Pd5Ag2Te (space group I4mm), +1.2% uniaxial strain along [001]
functional: GGA-PBEsol
density of states within about 0.2 eV of the Fermi level: 0.498 states/eV per atom
energy relative to the unstrained cell: 0.553 meV/atom
uniaxial stress, positive in tension: 0.817 GPa

Ti2InN (space group R3m)
functional: HISS
density of states within about 0.2 eV of the Fermi level: 0.399 states/eV per atom
mean Fermi velocity: 4.084 10⁵ m/s

Ca3Ag4In2 (space group C2/m), [100] axis strained by +2.4%, remaining dimensions unchanged
functional: r²SCAN
density of states within about 0.2 eV of the Fermi level: 0.540 states/eV per atom
energy relative to the unstrained cell: 2.829 meV/atom
uniaxial stress, positive in tension: 1.481 GPa

Sc3RuRh2Ga3 (space group P-62m)
functional: GGA-PBEsol
density of states within about 0.2 eV of the Fermi level: 0.743 states/eV per atom

Zn2InAs2 (space group I4/mmm)
functional: r2SCAN+SOC
density of states within about 0.2 eV of the Fermi level: 0.317 states/eV per atom

Pt5Ni3 (space group R-3m)
functional: GGA-PBEsol
remark: doubtful
density of states within about 0.2 eV of the Fermi level: 1.476 states/eV per atom

CaAgZn2 (space group R-3m)
functional: r²SCAN
density of states within about 0.2 eV of the Fermi level: 0.429 states/eV per atom
mean Fermi velocity: 8.136 10⁵ m/s
Drude plasma energy (mean over directions): 6.453 eV
Drude plasma energy (in the basal plane): 7.147 eV
Drude plasma energy (along c): 4.774 eV
resistivity times mean free path, ρλ (mean over directions): 11.36 10⁻¹⁶ Ω m²

InAlBi2 (space group Pmmn), lattice fixed to that of InAlSb2
functional: HSE
remark: doubtful: it relaxed to a cell whose proportions differ from the given one's by over 8%
density of states within about 0.2 eV of the Fermi level: 0.330 states/eV per atom

FeIr5 (space group Cm), (010) face, 4.1 Å thick
functional: r²SCAN
density of states within about 0.2 eV of the Fermi level: 0.992 states/eV per atom
spin polarisation near the Fermi level: -3.80 %
largest spin moment on one atom: 3.301 μB

Ti4Co3Cu (space group Pmmm), +1.5% shear strain between [100] and [010]
functional: vdW-DF2
density of states within about 0.2 eV of the Fermi level: 0.998 states/eV per atom
spin polarisation near the Fermi level: 34.75 %
largest spin moment on one atom: 0.825 μB

Mg6Ga2N (space group Fm-3m)
functional: r2SCAN+SOC
density of states within about 0.2 eV of the Fermi level: 0.411 states/eV per atom

Pd3In (space group Pm-3m), under uniaxial strain of +0.8% in the [111] direction
functional: GGA-PBEsol
density of states within about 0.2 eV of the Fermi level: 0.828 states/eV per atom
mean Fermi velocity: 3.509 10⁵ m/s
energy relative to the unstrained cell: 0.544 meV/atom
uniaxial stress, positive in tension: 1.546 GPa

MoTiSe2Te2 (space group P2/m), lattice fixed to that of HfTiSe2Te2
functional: LDA
density of states within about 0.2 eV of the Fermi level: 0.978 states/eV per atom
largest spin moment on one atom: 0.000 μB

W6PtRh (space group P4/mmm), at 1.5 gigapascals
functional: r²SCAN
density of states within about 0.2 eV of the Fermi level: 0.837 states/eV per atom

Ag5Cu (space group P4/mmm), (110) face, 8.1 Å thick
functional: r²SCAN
remark: doubtful
density of states within about 0.2 eV of the Fermi level: 0.281 states/eV per atom

Pd7Sb (space group Fm-3m)
functional: LDA
density of states within about 0.2 eV of the Fermi level: 1.165 states/eV per atom